{"formula": "1L-MoSe2/1L-MoSi2N4", "xc": "HSE06 with r2SCAN's spin-orbit shift", "theoretical E_g(MoSi2N4) [eV]": 2.40, "theoretical E_g(MoSe2) [eV]": 1.79}